Calculations on Sn (Pm-3m) with rSCAN yield a cell volume V of 28.62 Å³ and a number of atoms in the cell of 1.

Calculations on Cs<sub>2</sub>MnCl<sub>6</sub> (Fm-3m) with DFT (PBE) yield a cell volume V of 1164 Å³ and a number of formula units Z of 4.

Calculations on LiSCN (R3m) with hybrid DFT (HSE06) yield a cell volume V (hexagonal axes) of 196.8 Å³, a number of formula units Z of 3 and a volume per atom of 16.40 Å³.

With MACE-MPA-0+D3(BJ) (machine-learned potential), we obtain for AlIn2GaO6 (R3) a cell volume V (hexagonal axes) of 329.6 Å³ and a number of formula units Z of 3.

Calculations on simple cubic Si with DFT (LDA) yield a cell volume V of 15.58 Å³ and a number of atoms in the cell of 1.

Calculations on TaW<sub>3</sub>S<sub>8</sub> (Pmm2) with PBE+D3(BJ) yield a cell volume V (12 atoms) of 212.0 Å³ and a volume per atom of 17.67 Å³.

Calculations on Mg<sub>2</sub>Pd<sub>2</sub>AgZn<sub>5</sub> (P4/mbm) with DFT (r2SCAN) yield a cell volume V (Z = 2) of 320.4 Å³ and a volume per atom of 16.02 Å³.

Calculations on AgC<sub>4</sub>N<sub>3</sub> (Ima2) with r2SCAN+D3(BJ) yield a cell volume V (32 atoms) of 479.5 Å³ and a volume per atom of 14.98 Å³.

Calculations on La<sub>2</sub>Ir<sub>2</sub>Zn<sub>3</sub> (C2/m) with DFT (r2SCAN) yield a cell volume V (14 atoms) of 283.5 Å³.

Calculations on VPt<sub>2</sub>Al<sub>3</sub> (R-3m) with DFT (r2SCAN) yield a cell volume V (hexagonal axes) of 1655 Å³ and a number of formula units Z of 18.

Calculations on CaFeSbBr<sub>7</sub> (P-1) with r2SCAN+rVV10 yield a cell volume V of 632.8 Å³ and a number of formula units Z of 2.

Calculations on Cu8Al3 (C2/m) with r2SCAN+rVV10 yield a cell volume V (Z = 2) of 264.2 Å³.

With DFT (PBE), we obtain for hcp Mg (P6<sub>3</sub>/mmc) a cell volume V of 45.63 Å³ and a number of atoms in the cell of 2.

With hybrid DFT (HSE06), we obtain for SrCuF<sub>4</sub> (I4/mcm) a cell volume V of 345.1 Å³, a number of atoms in the cell of 24 and a volume per atom of 14.38 Å³.

Calculations on KN<sub>3</sub> (R-3m) with AM05 yield a cell volume V (hexagonal axes) of 255.9 Å³ and a number of formula units Z of 3.

Calculations on CaAg<sub>2</sub>In (P4/mmm) with vdW-DF-cx yield a cell volume V (4 atoms) of 87.35 Å³ and a volume per atom of 21.84 Å³.

With MACE-MPA-0 (machine-learned potential), we obtain for Na<sub>6</sub>Te<sub>5</sub>O (P31m) a cell volume V (12 atoms) of 380.0 Å³.

Calculations on InAl<sub>2</sub>N<sub>3</sub> (Cmc2<sub>1</sub>) with PET-OMAD-S+D3(BJ) (machine-learned potential) yield a cell volume V of 281.2 Å³ and a number of atoms in the cell of 24.

Calculations on Li<sub>6</sub>Mg<sub>2</sub>Cd<sub>3</sub>ZnTe<sub>6</sub>Br<sub>6</sub> (Pm) with DFT (r2SCAN) yield a cell volume V (24 atoms) of 717.1 Å³ and a volume per atom of 29.88 Å³.

Calculations on CaTeO<sub>3</sub> (P4<sub>1</sub>) with DFT (r2SCAN) yield a cell volume V (20 atoms) of 315.4 Å³.

Calculations on In<sub>2</sub>Al<sub>3</sub>Sb<sub>5</sub> (R3m) with PET-OMat-S (machine-learned potential) yield a cell volume V (hexagonal axes) of 979.3 Å³ and a number of formula units Z of 3.

Calculations on Ge<sub>3</sub>Si (R3m) with rev-vdW-DF2 yield a cell volume V (hexagonal axes) of 276.2 Å³ and a number of formula units Z of 3.

Calculations on MgIn<sub>5</sub>Se<sub>8</sub> (F-43m) with r2SCAN+rVV10 yield a cell volume V (Z = 4) of 1478 Å³ and a volume per atom of 26.39 Å³.

Calculations on Sc<sub>4</sub>Rh<sub>8</sub>Zn<sub>2</sub>CdGa (I4/mmm) with DFT (r2SCAN) yield a cell volume V of 487.5 Å³ and a number of formula units Z of 2.